CdI2-type SnSe<sub>2</sub>, free carriers (electrons)
functional: r2SCAN + SOC
remark: The undoped crystal's own electrons and holes change the coefficient by 10 μV/K or more up to 10¹⁹ per cm³ at 900 K, and the second set's often at heavier doping and lower temperature too. Those values hang on the gap, and on giving electrons and holes the same relaxation time. r2SCAN usually makes a gap too narrow. HSE06 gives these bands a gap of 1.21 eV
Seebeck coefficient at 600 K (doping 1e+18 per cm³): -615 μV/K
Seebeck coefficient at 600 K (doping 1e+19 per cm³): -419 μV/K
Seebeck coefficient at 600 K (doping 1e+20 per cm³): -227 μV/K
Seebeck coefficient at 600 K (doping 1e+21 per cm³): -70 μV/K

MgAlO(PO4) (space group P21/c), holes
functional: HSE06 + SOC
remark: The holes are so heavy that they may hop rather than move in bands, which the calculation assumes
Seebeck coefficient at 600 K (doping 1e+18 per cm³): 794 μV/K
Seebeck coefficient at 600 K (doping 1e+19 per cm³): 596 μV/K
Seebeck coefficient at 600 K (doping 1e+20 per cm³): 398 μV/K
Seebeck coefficient at 600 K (doping 1e+21 per cm³): 201 μV/K

yttrium bismuth sulfide YBiS<sub>3</sub> (space group P2<sub>1</sub>/m), p-type conduction
functional: HSE06 + SOC
Seebeck coefficient at 600 K (doping 1e+18 per cm³): 559 μV/K
Seebeck coefficient at 600 K (doping 1e+19 per cm³): 362 μV/K
Seebeck coefficient at 600 K (doping 1e+20 per cm³): 176 μV/K
Seebeck coefficient at 600 K (doping 1e+21 per cm³): 57 μV/K

copper zinc aluminum sulfide CuZn<sub>2</sub>AlS<sub>4</sub> (space group I-42m), free carriers (electrons)
functional: r2SCAN + SOC
Seebeck coefficient at 600 K (doping 1e+18 per cm³): -392 μV/K
Seebeck coefficient at 600 K (doping 1e+19 per cm³): -203 μV/K
Seebeck coefficient at 600 K (doping 1e+20 per cm³): -68 μV/K

yttrium bismuth oxide YBiO<sub>3</sub> (space group R3c), p-type conduction
functional: r2SCAN + SOC
Seebeck coefficient at 600 K (doping 1e+18 per cm³): 811 μV/K
Seebeck coefficient at 600 K (doping 1e+19 per cm³): 612 μV/K
Seebeck coefficient at 600 K (doping 1e+20 per cm³): 415 μV/K
Seebeck coefficient at 600 K (doping 1e+21 per cm³): 222 μV/K

barium vanadium oxide Ba<sub>2</sub>V<sub>2</sub>O<sub>7</sub> (space group C2/m), free carriers (electrons)
functional: HSE06 + SOC
Seebeck coefficient at 600 K (doping 1e+18 per cm³): -777 μV/K
Seebeck coefficient at 600 K (doping 1e+19 per cm³): -579 μV/K
Seebeck coefficient at 600 K (doping 1e+20 per cm³): -381 μV/K
Seebeck coefficient at 600 K (doping 1e+21 per cm³): -187 μV/K

cadmium zinc oxide CdZn<sub>3</sub>O<sub>4</sub> (space group Pmn2<sub>1</sub>), p-type conduction
functional: HSE06 + SOC
Seebeck coefficient at 600 K (doping 1e+18 per cm³): 732 μV/K
Seebeck coefficient at 600 K (doping 1e+19 per cm³): 534 μV/K
Seebeck coefficient at 600 K (doping 1e+20 per cm³): 339 μV/K
Seebeck coefficient at 600 K (doping 1e+21 per cm³): 164 μV/K

Ba<sub>2</sub>TeSe<sub>5</sub> (space group Cm), free carriers (electrons)
functional: HSE06 + SOC
Seebeck coefficient at 600 K (doping 1e+18 per cm³): -492 μV/K
Seebeck coefficient at 600 K (doping 1e+19 per cm³): -300 μV/K
Seebeck coefficient at 600 K (doping 1e+20 per cm³): -148 μV/K
Seebeck coefficient at 600 K (doping 1e+21 per cm³): -88 μV/K

strontium platinum oxide SrPtO<sub>3</sub> (space group Cmcm), p-type conduction
functional: r2SCAN + SOC
remark: The undoped crystal's own electrons and holes change the coefficient by 10 μV/K or more up to 10¹⁸ per cm³ at 900 K, and the second set's often at heavier doping and lower temperature too. Those values hang on the gap, and on giving electrons and holes the same relaxation time. r2SCAN usually makes a gap too narrow. HSE06 gives these bands a gap of 2.86 eV
Seebeck coefficient at 600 K (doping 1e+18 per cm³): 819 μV/K
Seebeck coefficient at 600 K (doping 1e+19 per cm³): 620 μV/K
Seebeck coefficient at 600 K (doping 1e+20 per cm³): 422 μV/K
Seebeck coefficient at 600 K (doping 1e+21 per cm³): 223 μV/K

RbCd(CO3)F (space group P-6m2), holes
functional: r2SCAN + SOC
remark: The holes are so heavy that they may hop rather than move in bands, which the calculation assumes
Seebeck coefficient at 600 K (doping 1e+18 per cm³): 860 μV/K
Seebeck coefficient at 600 K (doping 1e+19 per cm³): 661 μV/K
Seebeck coefficient at 600 K (doping 1e+20 per cm³): 463 μV/K
Seebeck coefficient at 600 K (doping 1e+21 per cm³): 267 μV/K

tungsten molybdenum sulfide WMoS<sub>4</sub> (space group Amm2), free carriers (electrons)
functional: r2SCAN + SOC
remark: The undoped crystal's own electrons and holes change the coefficient by 10 μV/K or more up to 10¹⁸ per cm³ at 900 K, and the second set's often at heavier doping and lower temperature too. Those values hang on the gap, and on giving electrons and holes the same relaxation time. r2SCAN usually makes a gap too narrow. HSE06 gives these bands a gap of 1.49 eV
Seebeck coefficient at 600 K (doping 1e+18 per cm³): -695 μV/K
Seebeck coefficient at 600 K (doping 1e+19 per cm³): -497 μV/K
Seebeck coefficient at 600 K (doping 1e+20 per cm³): -304 μV/K
Seebeck coefficient at 600 K (doping 1e+21 per cm³): -134 μV/K

RbZn(HSeO3)2Br (space group P2/c), electrons
functional: HSE06 + SOC
Seebeck coefficient at 600 K (doping 1e+18 per cm³): -614 μV/K
Seebeck coefficient at 600 K (doping 1e+19 per cm³): -417 μV/K
Seebeck coefficient at 600 K (doping 1e+20 per cm³): -229 μV/K
Seebeck coefficient at 600 K (doping 1e+21 per cm³): -95 μV/K

tetragonal Cu₂ZnTiS₄ (space group I4̄2m, #121), holes
functional: r2SCAN + SOC
remark: The undoped crystal's own electrons and holes change the coefficient by 10 μV/K or more up to 10¹⁸ per cm³ at 600 K and up to 10¹⁹ at 900 K, and the second set's often at heavier doping and lower temperature too. Those values, of which some even have their sign reversed, hang on the gap, and on giving electrons and holes the same relaxation time. r2SCAN usually makes a gap too narrow. HSE06 gives these bands a gap of 1.64 eV
Seebeck coefficient at 600 K (doping 1e+18 per cm³): 653 μV/K
Seebeck coefficient at 600 K (doping 1e+19 per cm³): 586 μV/K
Seebeck coefficient at 600 K (doping 1e+20 per cm³): 390 μV/K
Seebeck coefficient at 600 K (doping 1e+21 per cm³): 200 μV/K

calcium zinc oxide Ca<sub>2</sub>ZnO<sub>3</sub> (space group Cmc2<sub>1</sub>), p-type conduction
functional: r2SCAN + SOC
Seebeck coefficient at 600 K (doping 1e+18 per cm³): 809 μV/K
Seebeck coefficient at 600 K (doping 1e+19 per cm³): 610 μV/K
Seebeck coefficient at 600 K (doping 1e+20 per cm³): 412 μV/K
Seebeck coefficient at 600 K (doping 1e+21 per cm³): 210 μV/K

Hf-Ru-Ir-Al compound HfRuIrAl (space group F-43m), free carriers (electrons)
functional: r2SCAN + SOC
remark: The undoped crystal's own electrons and holes change the coefficient by 10 μV/K or more up to 10¹⁹ per cm³ at 300 K, up to 10²⁰ at 600 K and up to 10²⁰ at 900 K, and the second set's often at heavier doping and lower temperature too. Those values hang on the gap, and on giving electrons and holes the same relaxation time. HSE06 gives these bands a gap of 0.49 eV
Seebeck coefficient at 600 K (doping 1e+18 per cm³): -32 μV/K
Seebeck coefficient at 600 K (doping 1e+19 per cm³): -70 μV/K
Seebeck coefficient at 600 K (doping 1e+20 per cm³): -220 μV/K
Seebeck coefficient at 600 K (doping 1e+21 per cm³): -103 μV/K

erbium palladium antimonide ErPdSb (space group F-43m), free carriers (electrons)
functional: r2SCAN + SOC
remark: The undoped crystal's own electrons and holes change the coefficient by 10 μV/K or more up to 10¹⁸ per cm³ at 300 K, up to 10²⁰ at 600 K and up to 10²⁰ at 900 K, and the second set's often at heavier doping and lower temperature too. Those values, of which some even have their sign reversed, hang on the gap, and on giving electrons and holes the same relaxation time. In the DFT code and without spin-orbit coupling, HSE06 gives these bands a gap of 0.43 eV
Seebeck coefficient at 600 K (doping 1e+18 per cm³): 22 μV/K
Seebeck coefficient at 600 K (doping 1e+19 per cm³): -129 μV/K
Seebeck coefficient at 600 K (doping 1e+20 per cm³): -263 μV/K
Seebeck coefficient at 600 K (doping 1e+21 per cm³): -97 μV/K

SrO3 (space group Aea2), holes
functional: HSE06 + SOC
Seebeck coefficient at 600 K (doping 1e+18 per cm³): 682 μV/K
Seebeck coefficient at 600 K (doping 1e+19 per cm³): 484 μV/K
Seebeck coefficient at 600 K (doping 1e+20 per cm³): 289 μV/K
Seebeck coefficient at 600 K (doping 1e+21 per cm³): 120 μV/K

Hf(CN<sub>2</sub>)<sub>2</sub> (space group Pbcn), p-type conduction
functional: r2SCAN + SOC
Seebeck coefficient at 600 K (doping 1e+18 per cm³): 670 μV/K
Seebeck coefficient at 600 K (doping 1e+19 per cm³): 472 μV/K
Seebeck coefficient at 600 K (doping 1e+20 per cm³): 278 μV/K
Seebeck coefficient at 600 K (doping 1e+21 per cm³): 112 μV/K

β1-Cu<sub>3</sub>Al, p-type conduction
functional: r2SCAN + SOC
remark: The undoped crystal's own electrons and holes change the coefficient by 10 μV/K or more up to 10²¹ per cm³ at 300 K, up to 10²¹ at 600 K and up to 10²¹ at 900 K, and the second set's often at heavier doping and lower temperature too. Those values hang on the overlap, and on giving electrons and holes the same relaxation time. r2SCAN can close a real gap
Seebeck coefficient at 600 K (doping 1e+18 per cm³): 0 μV/K
Seebeck coefficient at 600 K (doping 1e+19 per cm³): 0 μV/K
Seebeck coefficient at 600 K (doping 1e+20 per cm³): 0 μV/K
Seebeck coefficient at 600 K (doping 1e+21 per cm³): 0 μV/K

indium sulfide InS (space group P6<sub>3</sub>/mmc), p-type conduction
functional: r2SCAN + SOC
Seebeck coefficient at 600 K (doping 1e+18 per cm³): 558 μV/K
Seebeck coefficient at 600 K (doping 1e+19 per cm³): 361 μV/K
Seebeck coefficient at 600 K (doping 1e+20 per cm³): 175 μV/K

thiogallate-type CdAl<sub>2</sub>S<sub>4</sub>, free carriers (electrons)
functional: HSE06 + SOC
Seebeck coefficient at 600 K (doping 1e+18 per cm³): -422 μV/K
Seebeck coefficient at 600 K (doping 1e+19 per cm³): -230 μV/K
Seebeck coefficient at 600 K (doping 1e+20 per cm³): -80 μV/K

Pb2Sb2O7 (space group Ima2), electrons
functional: HSE06 + SOC
Seebeck coefficient at 600 K (doping 1e+18 per cm³): -599 μV/K
Seebeck coefficient at 600 K (doping 1e+19 per cm³): -402 μV/K
Seebeck coefficient at 600 K (doping 1e+20 per cm³): -215 μV/K
Seebeck coefficient at 600 K (doping 1e+21 per cm³): -68 μV/K

mercury zinc telluride HgZn<sub>2</sub>Te<sub>3</sub> (space group Cc), free carriers (electrons)
functional: r2SCAN + SOC
Seebeck coefficient at 600 K (doping 1e+18 per cm³): -258 μV/K
Seebeck coefficient at 600 K (doping 1e+19 per cm³): -105 μV/K

WTe2 (space group P-6m2), holes
functional: r2SCAN + SOC
remark: The undoped crystal's own electrons and holes change the coefficient by 10 μV/K or more up to 10¹⁹ per cm³ at 900 K, and the second set's often at heavier doping and lower temperature too. Those values hang on the gap, and on giving electrons and holes the same relaxation time. r2SCAN usually makes a gap too narrow. HSE06 gives these bands a gap of 0.97 eV
Seebeck coefficient at 600 K (doping 1e+18 per cm³): 559 μV/K
Seebeck coefficient at 600 K (doping 1e+19 per cm³): 368 μV/K
Seebeck coefficient at 600 K (doping 1e+20 per cm³): 183 μV/K
Seebeck coefficient at 600 K (doping 1e+21 per cm³): 60 μV/K

Cu2HgIn2S5 (space group Cm), holes
functional: r2SCAN + SOC
remark: The undoped crystal's own electrons and holes change the coefficient by 10 μV/K or more up to 10¹⁹ per cm³ at 300 K, up to 10²⁰ at 600 K and up to 10²⁰ at 900 K, and the second set's often at heavier doping and lower temperature too. Those values, of which some even have their sign reversed, hang on the gap, and on giving electrons and holes the same relaxation time. r2SCAN can close a real gap
Seebeck coefficient at 600 K (doping 1e+18 per cm³): -50 μV/K
Seebeck coefficient at 600 K (doping 1e+20 per cm³): 157 μV/K
Seebeck coefficient at 600 K (doping 1e+21 per cm³): 87 μV/K

lead sulfide PbS<sub>2</sub> (space group Pa-3), free carriers (electrons)
functional: r2SCAN + SOC
remark: The undoped crystal's own electrons and holes change the coefficient by 10 μV/K or more up to 10¹⁸ per cm³ at 600 K and up to 10¹⁹ at 900 K, and the second set's often at heavier doping and lower temperature too. Those values, of which some even have their sign reversed, hang on the gap, and on giving electrons and holes the same relaxation time. r2SCAN usually makes a gap too narrow. HSE06 gives these bands a gap of 1.00 eV
Seebeck coefficient at 600 K (doping 1e+18 per cm³): -667 μV/K
Seebeck coefficient at 600 K (doping 1e+19 per cm³): -550 μV/K
Seebeck coefficient at 600 K (doping 1e+20 per cm³): -354 μV/K
Seebeck coefficient at 600 K (doping 1e+21 per cm³): -164 μV/K

Ba(BF<sub>4</sub>)(PF<sub>6</sub>) (space group P-62m), free carriers (electrons)
functional: HSE06 + SOC
Seebeck coefficient at 600 K (doping 1e+18 per cm³): -522 μV/K
Seebeck coefficient at 600 K (doping 1e+19 per cm³): -326 μV/K
Seebeck coefficient at 600 K (doping 1e+20 per cm³): -147 μV/K

zinc indium gallium telluride ZnInGaTe<sub>4</sub> (space group I-4), p-type conduction
functional: r2SCAN + SOC
Seebeck coefficient at 600 K (doping 1e+18 per cm³): 563 μV/K
Seebeck coefficient at 600 K (doping 1e+19 per cm³): 370 μV/K
Seebeck coefficient at 600 K (doping 1e+20 per cm³): 199 μV/K
Seebeck coefficient at 600 K (doping 1e+21 per cm³): 73 μV/K

Al<sub>2</sub>Se<sub>2</sub>S (space group Imm2), p-type conduction
functional: HSE06 + SOC
Seebeck coefficient at 600 K (doping 1e+18 per cm³): 674 μV/K
Seebeck coefficient at 600 K (doping 1e+19 per cm³): 475 μV/K
Seebeck coefficient at 600 K (doping 1e+20 per cm³): 280 μV/K
Seebeck coefficient at 600 K (doping 1e+21 per cm³): 102 μV/K

monoclinic GeAs, p-type conduction
functional: r2SCAN + SOC
remark: The undoped crystal's own electrons and holes change the coefficient by 10 μV/K or more up to 10¹⁹ per cm³ at 900 K, and the second set's often at heavier doping and lower temperature too. Those values hang on the gap, and on giving electrons and holes the same relaxation time. r2SCAN usually makes a gap too narrow. HSE06 gives these bands a gap of 0.93 eV
Seebeck coefficient at 600 K (doping 1e+18 per cm³): 547 μV/K
Seebeck coefficient at 600 K (doping 1e+19 per cm³): 357 μV/K
Seebeck coefficient at 600 K (doping 1e+20 per cm³): 167 μV/K
Seebeck coefficient at 600 K (doping 1e+21 per cm³): 43 μV/K

BaIn(BF<sub>4</sub>)F<sub>2</sub> (space group P1), p-type conduction
functional: r2SCAN + SOC
remark: The holes are so heavy that they may hop rather than move in bands, which the calculation assumes
Seebeck coefficient at 600 K (doping 1e+18 per cm³): 789 μV/K
Seebeck coefficient at 600 K (doping 1e+19 per cm³): 590 μV/K
Seebeck coefficient at 600 K (doping 1e+20 per cm³): 392 μV/K
Seebeck coefficient at 600 K (doping 1e+21 per cm³): 195 μV/K

Cs<sub>2</sub>GeF<sub>6</sub> (space group Fm-3m), p-type conduction
functional: HSE06 + SOC
remark: The holes are so heavy that they may hop rather than move in bands, which the calculation assumes
Seebeck coefficient at 600 K (doping 1e+18 per cm³): 923 μV/K
Seebeck coefficient at 600 K (doping 1e+19 per cm³): 725 μV/K
Seebeck coefficient at 600 K (doping 1e+20 per cm³): 527 μV/K
Seebeck coefficient at 600 K (doping 1e+21 per cm³): 329 μV/K